First-principles data

Formula; Space group; Theory; Result
CoFeGd₂I; P6₃/mmc; r²SCAN; "cell volume 247.3 Å³; number of formula units Z 2"
Y₂TeSe; R3̄m; r2SCAN+rVV10; "cell volume (hexagonal axes) 315.6 Å³; number of formula units Z 3"
MoSi2-type CuHf₂; I4/mmm; r2SCAN-L; "cell volume 112.1 Å³; number of atoms in the cell 6; volume per atom 18.69 Å³"
Co₈Pd; I4/mmm; r2SCAN+rVV10; "cell volume 201.9 Å³; number of formula units Z 2"
Al₃V₅; I4̄m2; r²SCAN; cell volume (Z = 2) 222.1 Å³
SnHgSe₂; R3̄m; GGA-PBE; "cell volume (hexagonal axes) 309.9 Å³; number of formula units Z 3"
IrSi₂; Fm3̄m; r²SCAN; cell volume (12 atoms) 182.9 Å³
PtCu₂Fe; P4/mmm; HSE06; "cell volume 53.15 Å³; number of atoms in the cell 4; volume per atom 13.29 Å³"